DFT results

BiInS₃ (Ama2, no. 40)
functional: r2SCAN+rVV10
remark: elastically unstable
stiffness matrix element C44: -9.8 GPa
stiffness matrix element C55: 27.3 GPa
stiffness matrix element C66: 17.2 GPa

Y₂Mo₄O₁₅ (P2₁/c, no. 14), O monovacancy, 4e (0.28, 0.65, 0.08)
functional: r2SCAN with HSE06 band edges
remark: further charges may be stable
PL band width W(300 K) for hole capture by the +1 state: 0.72 eV

AgMgSn (I4mm, no. 107), keeping the AgInSn lattice
functional: DFT-r2SCAN
calculated band-gap energy: 0.00 eV

Cr₄Mn₂Al₃C₃ (C2/c, no. 15)
functional: DFT-r2SCAN
formation energy from the elements: -0.15 eV per atom

NaBaAs (P4/nmm, no. 129)
functional: B3PW91
calculated band-gap energy: 1.55 eV

SeF (P1, no. 1)
functional: r2SCAN+rVV10
electron m* at 9° relative to [110]: 0.21 m_e
electron m* at 9° relative to [11̄0]: 0.74 m_e
effective electron mass along c*: 27 m_e

Mn₃PaO₈ (C2/m, no. 12)
functional: r2SCAN+U
μ0M: 0.82 T
Fermi-level spin polarization: 100 %

Co₂CuPtNi₂Si₆ (Pm, no. 6)
functional: DFT-r2SCAN
unit cell dimension a: 6.534 Å
lattice constant b: 3.744 Å
unit-cell parameter c: 6.845 Å
calculated density: 6.941 g/cm3
mean nearest-neighbour distance: 2.295 Å
β (conventional cell): 108.9 °

Na2HoIO6 (P21/c)
functional: DFT-r2SCAN
m*_DOS (electrons): 0.93 m_e
CB effective density of states at 300 K: 2.2e+19 cm^-3
E_CB2 − E_CB1: 0.00 eV

MgLaY (I4mm)
functional: HSE12
calculated band-gap energy: 0.00 eV

MgNi₃Si₆ (R3̄m, no. 166)
functional: DFT-r2SCAN
remark: metallic, and in good metals electrons carry most of the heat
Wiedemann–Franz electronic thermal conductivity at 300 K: 78 W/(m K)
Pugh's ratio B/G: 1.87
P-wave velocity VP: 7.21 km s⁻¹
transverse sound velocity: 4.03 km s⁻¹
Debye velocity: 4.48 km s⁻¹
Debye temperature TD: 552 K
minimum lattice thermal conductivity κ_min: 1.5 W/(m K)

Ca₃FeScSi₃O₁₂ (Ia3̄, no. 206)
functional: r2SCAN+U
EFG Vzz (Ca): -3.39 ×10²¹ V/m²
EFG asymmetry (Ca): 0.34
magnitude of CQ(Ca): 3.34 MHz
highest nuclear quadrupole resonance frequency of calcium: 0.707 MHz
EFG Vzz (Fe): 2.76 ×10²¹ V/m²
EFG asymmetry (Fe): 0.00

LiYAuAl (F-43m)
functional: DFT-HSE06
calculated band-gap energy: 0.43 eV

boussingaultite ((NH₄)₂Mg(SO₄)₂·6H₂O)
functional: r2SCAN+rVV10 shifted to the HSE06 gap
photon energy hν at the 1 per micron onset of direct absorption: 8.13 eV
calculated onset energy in excess of the band gap Eg: 0.85 eV
photon energy hν at the 10 per micron onset of direct absorption: 9.26 eV
α_dir(589 nm): 0.00 per μm
ideal PCE at 0.5 μm absorber thickness (direct transitions only): 0.0 %

HfTaFe (I4mm)
functional: DFT-r2SCAN
N(EF) with SOC: 0.70 per eV per atom
cohesive energy Ec including the spin-orbit interaction: 6.09 eV per atom

RuCo8 (I4/mmm)
functional: DFT-r2SCAN
largest single-site spin moment (m_max): 1.998 μ_B